{"formula": "Bi2Te2S", "sg": "R3m, No. 160", "xc": "r2SCAN and r2SCAN+rVV10", "static relative permittivity": 80.1}
{"formula": "Ni3O4", "sg": "Cmmm, No. 65", "xc": "r2SCAN+U", "elastic tensor component C11 [GPa]": 225, "elastic tensor component C12 [GPa]": 111, "elastic tensor component C13 [GPa]": 114, "elastic tensor component C22 [GPa]": 286, "elastic tensor component C23 [GPa]": 91.4, "elastic tensor component C33 [GPa]": 357}
{"formula": "Pr2Be2GeO7", "sg": "P-421m, No. 113", "xc": "r2SCAN meta-GGA", "remark": "without LO-TO splitting", "top zone-centre optical mode [cm^-1]": 949}
{"formula": "colemanite (CaB3O4(OH)3·H2O)", "xc": "r2SCAN shifted to the HSE06 gap", "direct absorption edge (α = 1 μm⁻¹) [eV]": 8.02, "theoretical absorption onset energy minus bandgap [eV]": 0.41, "direct absorption edge (α = 10 μm⁻¹) [eV]": 8.99, "absorption coefficient at 589 nm from direct transitions [per μm]": 0.00, "η_max of an ideal 0.5 μm thick solar cell (direct transitions only) [%]": 0.0}
{"formula": "Zr5Al3N", "sg": "P63/mcm, No. 193", "xc": "r2SCAN meta-GGA", "modulus of rigidity [GPa]": 76.5, "modulus of elasticity in tension [GPa]": 189, "Poisson's ratio (μ)": 0.24, "density [g/cm3]": 5.53, "bulk modulus (K) [GPa]": 119, "universal elastic anisotropy index": 0.10}
{"formula": "DyZnGa", "sg": "P-6m2, No. 187", "xc": "r2SCAN meta-GGA", "bulk modulus [GPa]": 83}
{"formula": "Ba5SrO6", "sg": "C2/m", "case": "Ni on Sr's site", "xc": "r2SCAN with HSE06 band edges", "(1+/2+) double donor level above the valence band [eV]": 0.35, "(1+/2+) double donor level below the conduction band [eV]": 3.13, "(0/1+) donor level above the valence band [eV]": 0.92, "(0/1+) donor level below the conduction band [eV]": 2.56, "(1-/0) acceptor level above the valence band [eV]": 2.41, "(1-/0) acceptor level below the conduction band [eV]": 1.07}
{"formula": "CaMnF6", "sg": "R-3, No. 148", "case": "uniaxial strain ε = -1.5% along [0001]", "xc": "optB86b-vdW+U", "magnetic moment [μB per atom]": 0.38}
{"formula": "β-Al0.75Ga1.25O3/β-Al0.5In0.25Ga1.25O3 on β-Al0.5In0.25Ga1.25O3(010)", "xc": "a dielectric-dependent hybrid + spin-orbit coupling", "conduction-band offset (β-Al0.5In0.25Ga1.25O3 minus β-Al0.75Ga1.25O3) [eV]": -0.512, "theoretical bandgap of β-Al0.75Ga1.25O3 [eV]": 5.718, "theoretical bandgap of β-Al0.5In0.25Ga1.25O3 [eV]": 5.135}
{"formula": "rock-salt PbTe", "sg": "Fm-3m", "case": "La on Pb's site, in the growth that favours it most", "xc": "r2SCAN+rVV10 with HSE06 band edges", "formation energy at the VBM for charge state +1 [eV]": -0.73, "formation energy at the VBM for charge state 0 [eV]": 0.41}
{"formula": "FrNa2NbSe4", "sg": "I-42m", "xc": "r2SCAN+rVV10", "E above hull [meV/atom]": 34, "density [g/cm3]": 4.25, "formation energy with SOC [eV/atom]": -1.186}
{"formula": "Au3SF2", "sg": "Immm, No. 71", "case": "uniaxial strain ε = +2.4% along [100]", "xc": "r2SCAN+D3(BJ)", "longest S–neighbour distance in the first coordination sphere [Å]": 2.452, "average transverse strain [%]": -0.972}
{"formula": "BaSrGe", "sg": "P4/nmm, No. 129", "xc": "r2SCAN meta-GGA", "E above hull [meV/atom]": 35, "atomization energy per atom [eV/atom]": 3.20, "density [g/cm3]": 4.37}
{"formula": "Ac4Ir2Cl", "sg": "R-3m", "xc": "Eliashberg theory (on r2SCAN's linear response, with PBEsol's spin-orbit correction)", "γ (r2SCAN, with SOC correction if any) [mJ/(mol K²)]": 13.83, "anisotropic Eliashberg T_c (r2SCAN, with any spin-orbit correction) [K]": 0.0, "electron-phonon coupling strength from r²SCAN with any correction for spin-orbit interaction": 0.38, "T_c from the isotropic Eliashberg equations using r2SCAN with any SOC correction applied [K]": 0.0, "λ × mean-squared phonon energy [meV²]": 32, "logarithmic average phonon frequency ω_log in r2SCAN, including any spin-orbit correction [meV]": 8.0}
{"formula": "RbBa2Os3O12", "sg": "R-3m, No. 166", "xc": "HSE06 hybrid DFT", "theoretical E_g [eV]": 0.00}
{"formula": "YSc5Ga6", "sg": "Immm, No. 71", "xc": "r2SCAN meta-GGA", "electric field gradient V_zz at Y [×10²¹ V/m²]": 0.81, "electric field gradient asymmetry η at the yttrium nucleus": 0.76}
{"formula": "Ag3Sc3TiS8", "sg": "R-3m", "xc": "r2SCAN meta-GGA", "per-atom electron population of the occupied Ag(4d) states": 9.9, "Ag 4d-band center vs. VBM (occupied states) [eV]": -2.91, "per-atom electron population of the occupied Sc(3d) states": 1.6, "per-atom electron population of the occupied Ti(3d) states": 2.5, "per-atom electron population of the occupied S(3p) states": 4.8, "S 3p-band center vs. VBM (occupied states) [eV]": -2.80}
{"formula": "Mg2CuAuBi2", "sg": "Pm", "xc": "r2SCAN meta-GGA", "nearest-neighbour bond length d(Cu–Bi) [Å]": 2.72, "nearest-neighbour bond length d(Mg–Au) [Å]": 2.77, "nearest-neighbour bond length d(Mg–Cu) [Å]": 2.78, "nearest-neighbour bond length d(Au–Bi) [Å]": 2.84}
{"formula": "InGaNAs", "sg": "Pmm2, No. 25", "case": "neutral vacancy on the arsenic sublattice, periodic cell with 32 atoms", "xc": "r2SCAN meta-GGA", "mean outward relaxation of the nearest neighbours around the defect [Å]": -0.280, "maximum atomic displacement in the host lattice [Å]": 0.540}
{"formula": "TiMoP2", "sg": "Imm2, No. 44", "xc": "r2SCAN meta-GGA", "avg. Bader charge (Ti) [e]": 1.46, "avg. Bader charge (Mo) [e]": 0.72, "avg. Bader charge (P) [e]": -1.09}
{"formula": "As4S3", "sg": "Pnma, No. 62", "xc": "HSE06+D3", "theoretical E_g [eV]": 2.53}
{"formula": "InGa7N8", "sg": "Cm, No. 8", "xc": "r2SCANh", "V/N [A^3/atom]": 11.8}
{"formula": "InSbSe3", "sg": "C2/m, No. 12", "xc": "r2SCAN+rVV10", "magnetic moment [μB per atom]": 0.00}
{"formula": "Ta5Ni", "sg": "P2/m", "xc": "r2SCAN meta-GGA", "electronic DOS in a window of about ±0.4 eV centered on the Fermi energy [states/eV per atom]": 0.969, "ω_max(Γ) of the simulation cell [cm^-1]": 194.0}
{"formula": "Ba4ZrN4", "sg": "P-1, No. 2", "xc": "r2SCAN meta-GGA", "VB1–VB2 splitting [eV]": 0.17}
{"formula": "Cu8As", "sg": "Cmcm", "case": "(010) surface", "xc": "RPBE", "RPBE adsorption energy of O [eV]": 0.92}
{"formula": "La3BiO6", "sg": "R-3", "case": "P substituting for O (site 2 of 2), 1 in 24", "xc": "r2SCAN+D3(BJ)", "theoretical max. energy gap near E_F [eV]": 2.212, "theoretical highest occupied to lowest unoccupied eigenvalue gap [eV]": 0.802}
{"formula": "Tl3SbCl6", "sg": "P21/c", "xc": "r2SCAN+rVV10", "electric field gradient V_zz at Sb [×10²¹ V/m²]": -1.14, "electric field gradient asymmetry η at the antimony nucleus": 0.19, "absolute value of the nuclear quadrupole coupling constant of antimony [MHz]": 14.9, "maximum antimony nuclear quadrupole resonance (NQR) frequency [MHz]": 4.44}
{"formula": "EuAu2Si2", "sg": "I4/mmm", "case": "(001) surface, ending in half a plane of Eu over Si", "xc": "r2SCAN meta-GGA", "tensile surface stress τ averaged over in-plane directions [N/m]": 0.3}
{"formula": "Na3MgIn3I8", "sg": "R-3m, No. 166", "xc": "r2SCAN+rVV10", "absolute value of the nuclear quadrupole coupling constant of magnesium [MHz]": 0.093, "maximum magnesium nuclear quadrupole resonance (NQR) frequency [MHz]": 0.028, "electric field gradient V_zz at In [×10²¹ V/m²]": -2.12, "electric field gradient asymmetry η at the indium nucleus": 0.67, "absolute value of the nuclear quadrupole coupling constant of indium [MHz]": 39.6, "maximum indium nuclear quadrupole resonance (NQR) frequency [MHz]": 6.36}
{"formula": "CuMnF6", "sg": "R-3, No. 148", "xc": "r2SCAN+U", "remark": "without LO-TO splitting", "top zone-centre optical mode [cm^-1]": 584}
{"formula": "CdHgSSe", "sg": "R3m, No. 160", "xc": "Stillinger-Weber (force field)", "bulk modulus [GPa]": 59}